| crystal | symmetry | system | functional | remark | result |
|---|---|---|---|---|---|
| cubic Mg6GeO8 | Fm-3m, no. 225 | -1.6% biaxial strain in the (001) plane | PBEsol | - | harmonic average of the effective mass of holes over crystal directions 1.226 m_0; E_strain 5.104 meV/atom; average in-plane stress (σ_xx + σ_yy)/2 (tensile > 0) -5.095 GPa |
| monoclinic CsK2H6N3 | Cm, no. 8 | - | PBEsol | doubtful | harmonic average of the effective mass of holes over crystal directions 1.455 m_0 |
| rhombohedral GaAl2B2As5 | R3m, no. 160 | - | HLE17 | - | harmonic average of the effective mass of holes over crystal directions 0.186 m_0 |
| rhombohedral Na3InCl6 | R-3, no. 148 | - | r2SCAN | doubtful | harmonic average of the effective mass of holes over crystal directions 4.570 m_0 |
| tetragonal Zn3Pb2S4Se | I-4m2, no. 119 | - | r2SCAN | doubtful: the gap is so narrow that the bands may be inverted | harmonic average of the effective mass of holes over crystal directions 0.554 m_0 |
| CaLi4P2 | C2/m | - | r2SCAN | - | harmonic average of the effective mass of holes over crystal directions 0.443 m_0 |
| rhombohedral MgZn6S6Se | R3m, no. 160 | at 1.5 GPa | r2SCAN | - | harmonic average of the effective mass of holes over crystal directions 0.469 m_0 |
| In2Ga2AlN5 | R3m | - | BEEF-vdW | - | harmonic average of the effective mass of holes over crystal directions 0.253 m_0 |
| tetragonal KHBr2 | I4/mcm, no. 140 | +4.5% shear strain between [001] and [100] | rSCAN | - | harmonic average of the effective mass of holes over crystal directions 1.054 m_0; E_strain 0.995 meV/atom; σ_shear 0.257 GPa |
| triclinic C12H10Cl2HgN2O4 | P-1, no. 2 | -4.5% biaxial strain in the (001) plane | rVV10 | doubtful | harmonic average of the effective mass of holes over crystal directions 1.860 m_0 |
| Mg2HfZrN4 | P2/m | -2% biaxial strain in the (001) plane | MGGAC | - | harmonic average of the effective mass of holes over crystal directions 0.500 m_0 |
| tetragonal Ba4SbSe2Br | I4/mmm, no. 139 | - | PBEsol | - | harmonic average of the effective mass of holes over crystal directions 0.278 m_0; Voigt–Reuss–Hill shear modulus 18.92 GPa; E_Hill 47.66 GPa; elastic stiffness c11 82.65 GPa; elastic stiffness c12 9.63 GPa; elastic stiffness c13 9.79 GPa |
| tetragonal MgGa2SnN4 | I-42m, no. 121 | - | PBEsol | - | harmonic average of the effective mass of holes over crystal directions 0.351 m_0; Voigt–Reuss–Hill shear modulus 77.73 GPa; E_Hill 200.0 GPa; elastic stiffness c11 208.8 GPa; elastic stiffness c12 127.4 GPa |
| hexagonal Rn | P63/mmc, no. 194 | - | SOGGA | - | harmonic average of the effective mass of holes over crystal directions 1.705 m_0 |
| tetragonal PbAg2S2 | I41/amd, no. 141 | - | HLE17 | - | harmonic average of the effective mass of holes over crystal directions 0.434 m_0 |
| cubic CaPbY4O8 | F-43m, no. 216 | - | MS1 | - | harmonic average of the effective mass of holes over crystal directions 1.954 m_0 |
| monoclinic Pb5Te2I6 | C2/m, no. 12 | - | LDA | - | harmonic average of the effective mass of holes over crystal directions 1.217 m_0 |
| rhombohedral La2YScO6 | R3, no. 146 | - | SG4 | - | harmonic average of the effective mass of holes over crystal directions 1.550 m_0 |
| rhombohedral Be2Zn5S7 | R3m, no. 160 | +1% biaxial strain in the (0001) plane | PBEsol | - | harmonic average of the effective mass of holes over crystal directions 0.517 m_0; E_strain 1.632 meV/atom; average in-plane stress (σ_xx + σ_yy)/2 (tensile > 0) 1.606 GPa |
| Al4SeS3Cl4 | P1 | - | r2SCAN+D3(BJ) | - | harmonic average of the effective mass of holes over crystal directions 1.494 m_0; maximum phonon frequency at Γ (simulation cell) 575.1 cm⁻¹; ΔE_mix vs. C2/m AlSCl and C2/m AlSeCl 2.021 meV/atom |
| monoclinic C8H7NO2 | P21, no. 4 | - | HISS | doubtful | harmonic average of the effective mass of holes over crystal directions 2.087 m_0 |
| Zn4Sn3SiP8 | C2 | +2.4% biaxial strain in the (001) plane | r2SCAN | - | harmonic average of the effective mass of holes over crystal directions 0.209 m_0; E_strain 12.52 meV/atom; average in-plane stress (σ_xx + σ_yy)/2 (tensile > 0) 3.803 GPa |
| NiAs-type BaO | P63/mmc | -2% biaxial strain in the (10-10) plane | LDA | doubtful | harmonic average of the effective mass of holes over crystal directions 0.859 m_0 |
| rhombohedral LuRhF6 | R-3, no. 148 | - | rev-vdW-DF2 | doubtful | harmonic average of the effective mass of holes over crystal directions 4.152 m_0 |
| Cs2PdH3Cl | Amm2 | - | PBEsol | - | harmonic average of the effective mass of holes over crystal directions 1.112 m_0; Voigt–Reuss–Hill shear modulus 7.10 GPa; E_Hill 16.85 GPa; Hill-averaged Poisson ratio 0.187; polycrystalline longitudinal sound velocity 2.136 km s⁻¹ |
| HfSn5Se12 | C2 | - | PBEsol | - | harmonic average of the effective mass of holes over crystal directions 1.453 m_0; maximum phonon frequency at Γ (simulation cell) 260.9 cm⁻¹ |
| trigonal SrGaSiH | P3m1, no. 156 | - | MS2 | doubtful | harmonic average of the effective mass of holes over crystal directions 0.739 m_0 |
| Cd3HgS3Te | R3m | - | r2SCAN | - | harmonic average of the effective mass of holes over crystal directions 0.248 m_0 |
| AuBiW2O8 | P-1 | - | rVV10 | doubtful | harmonic average of the effective mass of holes over crystal directions 2.941 m_0 |
| monoclinic ordered Sc2Te0.5Se2.5 | C2, no. 5 | +3.6% uniaxial strain along [100] | r2SCAN | - | harmonic average of the effective mass of holes over crystal directions 0.379 m_0; E_strain 7.272 meV/atom; axial stress under uniaxial loading (tensile positive) 2.598 GPa |
| triclinic RbScTeSe | P1, no. 1 | - | LDA | - | harmonic average of the effective mass of holes over crystal directions 0.336 m_0 |
| monoclinic C6Br6 | P21/c, no. 14 | - | rVV10 | - | harmonic average of the effective mass of holes over crystal directions 1.319 m_0 |